* HgSn4Se8 in R-3m: r2SCAN+rVV10 ΔE_hull 28 meV per atom, cohesive energy Ec 3.18 eV/atom, DOS at the Fermi level 0.24 per eV per atom, unrenormalized Sommerfeld coefficient γ0 7.4 mJ/(mol K²), density 6.26 g/cm3, formation energy with SOC -0.387 eV/atom
* AsNi₄ in I4/m: r²SCAN ΔE_hull 88 meV per atom, cohesive energy Ec 4.36 eV/atom, DOS at the Fermi level 0.90 per eV per atom, unrenormalized Sommerfeld coefficient γ0 10.65 mJ/(mol K²), density 9.34 g/cm3
* CsF₆Ni₂ in Fd3̄m: r2SCAN+U ΔE_hull 0.0 meV per atom, DOS at the Fermi level 0.16 per eV per atom, unrenormalized Sommerfeld coefficient γ0 3.42 mJ/(mol K²), density 4.62 g/cm3
* AsCuPd₃ in P2₁/m: r²SCAN ΔE_hull 65 meV per atom, cohesive energy Ec 4.05 eV/atom, DOS at the Fermi level 0.35 per eV per atom, unrenormalized Sommerfeld coefficient γ0 4.10 mJ/(mol K²), density 10.42 g/cm3
* GaLaMg₂Si in I4mm: r²SCAN ΔE_hull 15 meV per atom, cohesive energy Ec 3.48 eV/atom, DOS at the Fermi level 0.40 per eV per atom, unrenormalized Sommerfeld coefficient γ0 4.70 mJ/(mol K²), density 4.27 g/cm3
* Dy₂Fe₁₂P₇ in Pm: r²SCAN ΔE_hull 29 meV per atom, DOS at the Fermi level 0.48 per eV per atom, unrenormalized Sommerfeld coefficient γ0 23.9 mJ/(mol K²), density 7.46 g/cm3, total magnetization excluding 4f moments 0.28 μB per formula unit
* LuRh₄Yb in F4̄3m: r²SCAN ΔE_hull 2 meV per atom, cohesive energy Ec 5.40 eV/atom, DOS at the Fermi level 1.40 per eV per atom, unrenormalized Sommerfeld coefficient γ0 19.86 mJ/(mol K²), density 12.27 g/cm3, formation energy with SOC -0.732 eV/atom
* Ba₂CaSr₆ in C2/m: r²SCAN ΔE_hull 38 meV per atom, cohesive energy Ec 1.85 eV/atom, DOS at the Fermi level 0.69 per eV per atom, unrenormalized Sommerfeld coefficient γ0 14.58 mJ/(mol K²), density 2.71 g/cm3
* AuGa₃Sr in I4mm: r²SCAN ΔE_hull 6 meV per atom, cohesive energy Ec 3.33 eV/atom, DOS at the Fermi level 0.33 per eV per atom, unrenormalized Sommerfeld coefficient γ0 3.95 mJ/(mol K²), density 7.78 g/cm3, formation energy with SOC -0.598 eV/atom
* Ca₃Cu₉Ga₂ in Immm: r²SCAN ΔE_hull 74 meV per atom, cohesive energy Ec 3.51 eV/atom, DOS at the Fermi level 0.41 per eV per atom, unrenormalized Sommerfeld coefficient γ0 13.6 mJ/(mol K²), density 5.77 g/cm3
* Ga₂InNi₃ in P6/mmm: r²SCAN ΔE_hull 0.0 meV per atom, cohesive energy Ec 4.02 eV/atom, DOS at the Fermi level 0.45 per eV per atom, unrenormalized Sommerfeld coefficient γ0 6.30 mJ/(mol K²), density 8.06 g/cm3
* HfTi2Al in Cmcm: r²SCAN ΔE_hull 14 meV per atom, cohesive energy Ec 5.10 eV/atom, DOS at the Fermi level 0.36 per eV per atom, unrenormalized Sommerfeld coefficient γ0 3.36 mJ/(mol K²), density 6.99 g/cm3, formation energy with SOC -0.272 eV/atom